Compound & Space group & System & Method & Remark & Result & experiment \\
\hline
CaIn$_2$P$_2$ & R$\bar{3}$m, #166 & at 300 K & r2SCAN+rVV10 & - & lattice thermal conductivity κ$_L$ of an individual 100 nm crystallite along the a axis 4.1 W m-1 K-1; lattice thermal conductivity κ$_L$ of an individual 100 nm crystallite along the b axis 4.1 W m-1 K-1; κ$_L$ along c in a single 100 nm grain 3.3 W m-1 K-1 & - \\
Ti$_3$VS$_3$Se$_5$ & P3m1, #156 & +3% uniaxial strain along [1-100] & rev-vdW-DF2 & - & mean ε$_{trans}$ -0.749 % & - \\
BaSnS2 & Pmn21 & - & HSE06 & - & calculated minimum direct band gap 1.38 eV; calculated band gap including spin-orbit coupling 1.35 eV; calculated E$_g$^dir (with SOC) 1.35 eV & BaSnS2 (monoclinic, P21/c): band gap = 2.4 eV \\
PtPd$_2$Ag$_6$(100) surface & C2/m, #12 & 8.4 Å film & r2SCAN & - & calculated E$_g$ 0.00 eV & - \\
Li2BaSrSb2 & P-3m1 & - & PBE0 & - & calculated minimum vertical band gap 2.206 eV & - \\
Sr$_3$Zn$_6$Sn$_5$ & Pmmn, #59 & - & r2SCAN & - & average Sr Bader charge 1.37 e; average Zn Bader charge -0.12 e; average Sn Bader charge -0.67 e & - \\
Ti$_3$Ni$_4$Sb$_4$ & I$\bar{4}$2m, #121 & - & r2SCAN + SOC & The undoped crystal's own electrons and holes change the coefficient by 10 μV/K or more up to 10¹⁸ per cm³ at 600 K and up to 10²⁰ at 900 K, and the second set's often at heavier doping and lower temperature too. Those values, of which some even have their sign reversed, hang on the gap, and on giving electrons and holes the same relaxation time. HSE06 gives these bands a gap of 0.81 eV & electrical conductivity per relaxation time σ/τ of the undoped material at 600 K 0.014 ×10¹⁸ per Ω m s; electrical conductivity per relaxation time σ/τ of the undoped material at 900 K 0.26 ×10¹⁸ per Ω m s & - \\
amorphous silicon-nitrogen (42.9 at.% Si and 57.1 at.% N) & - & Ti$_\text{i}$ defect & HSE06 & this method failed its lab check in oxides; a learned potential made the glass & σ of ε(+3/+2) − E$_{VBM}$ over sites 0.45 eV; σ of ε(+2/+1) − E$_{VBM}$ over sites 0.62 eV; σ of ε(+1/0) − E$_{VBM}$ over sites 0.47 eV; σ of ε(+3/+1) − E$_{VBM}$ over sites 0.31 eV; σ of ε(+2/0) − E$_{VBM}$ over sites 0.27 eV & - \\
CaZrO$_3$ & P4mm, #99 & - & HSE06 & - & calculated E$_g$ 5.06 eV & - \\
Ba2CaSi4B2O14 & I-42m & (101) surface, ending in SiO over O & r2SCAN & - & surface energy γ 1.14 J/m2 & - \\
Cs$_2$NpO$_4$(O$_2$) & Immm, #71 & - & r2SCAN & - & VB1–VB2 splitting in the spin channel of the VBM 0.23 eV & - \\
RhPt5B3 & C2/m & - & r2SCAN & - & C$_{abs}$/V of a small sphere in water (400–700 nm) 17 μm²/μm³; C$_{abs}$/V of a small sphere in water (700–1350 nm) 5.1 μm²/μm³ & - \\